Simulation summary

With r2SCAN, we obtain for a (110)-oriented surface of Ga2GeO5 [Pnnm, orthorhombic] (2 O termination above half a plane of Ga2Ge2O2 and O) a surface formation energy of 0.7 J/m².
Calculations on a (10-11)-oriented surface of Cu2Sb3 [R-3c, rhombohedral] (film thickness 11.2 Å) with OFR2 (remark: doubtful: it includes the strain energy of another functional's geometry) yield a surface formation energy of 0.6 J/m².
With TM, we obtain for the (11-20) surface of RuIr3 [R-3m] (8.1 Å film) (remark: doubtful: it includes the strain energy of another functional's geometry) a surface formation energy of 3.6 J/m².
With r2SCAN, we obtain for a (11-20)-oriented surface of Pb2GaTaO6 [R3, rhombohedral] a surface formation energy of 0.9 J/m².
With r2SCAN+rVV10, we obtain for the (20-21) surface of Cd5P2I4 [P31m] a surface formation energy of 0.4 J/m².
Calculations on the (132) surface of Fe6GaAl5 [Cmmm] with r2SCAN yield a surface formation energy of 1.6 J/m².
Calculations on a (100)-oriented surface of SrPd2GaSn [P4/nmm, tetragonal] (film thickness 9.2 Å) with r2SCAN yield a surface formation energy of 0.9 J/m².
With r2SCAN+rVV10, we obtain for a (101)-oriented surface of Mg2HgTe3 [Cc, monoclinic] a surface formation energy of 0.4 J/m².
Calculations on a (100)-oriented surface of La2Pt2In [P4/mbm, tetragonal] (film thickness 11.8 Å) with PBEsol yield a surface formation energy of 1.3 J/m².
Calculations on a (101)-oriented surface of ThSnN [P4/nmm, tetragonal] with r2SCAN+rVV10 yield a surface formation energy of 1.1 J/m².
With r2SCAN, we obtain for the (10-14) surface of Nb15VMn15Si [R3m] (no spin) a surface formation energy of 2.8 J/m².
With r2SCAN, we obtain for a (331)-oriented surface of pyrochlore Y2Hf2O7 [Fd-3m, cubic] a surface formation energy of 1.3 J/m².
With r2SCAN, we obtain for a (001)-oriented surface of Tl2LuSc5Te10 [Pm, monoclinic] a surface formation energy of 0.3 J/m².
With r2SCAN, we obtain for a (001)-oriented surface of V8N [P42/mnm, tetragonal] a surface formation energy of 3.1 J/m².
Calculations on a (104)-oriented surface of ordered Hf0.5Ti0.5Ge2 [Amm2, orthorhombic] with r2SCAN yield a surface formation energy of 1.2 J/m².
With r2SCAN, we obtain for the (107) surface of Fe4Ni5 [I4/mmm] a surface formation energy of 2.4 J/m².
With r2SCAN, we obtain for a (0001)-oriented surface of Li2Zr3N4 [R-3m, rhombohedral] a surface formation energy of 0.5 J/m².
Calculations on a (0001)-oriented surface of DyCuSi [P63/mmc, hexagonal] (half a plane of Dy termination above CuSi) with r2SCAN yield a surface formation energy of 1.7 J/m².
With r2SCAN+rVV10, we obtain for a (10-17)-oriented surface of BaLaTe2 [R-3m, rhombohedral] a surface formation energy of 0.7 J/m².
Calculations on the (111) surface of ScPd2Ga [Fm-3m] (ending in half a plane of Ga over Pd) with r2SCAN yield a surface formation energy of 1.6 J/m².
With r2SCAN, we obtain for the (111) surface of HoPt5Si [P4/mmm] a surface formation energy of 1.9 J/m².
Calculations on a (100)-oriented surface of sodalite-type Cd4Al6O12Te (half a plane of Al termination above 2 Cd) with r2SCAN yield a surface formation energy of 1.6 J/m².
With PBEsol, we obtain for a (10-11)-oriented surface of Co4AlGe3 [R3, rhombohedral] a surface formation energy of 1.8 J/m².
With r2SCAN, we obtain for the (011) surface of Ca3Cu4Si4 [Immm] a surface formation energy of 1.1 J/m².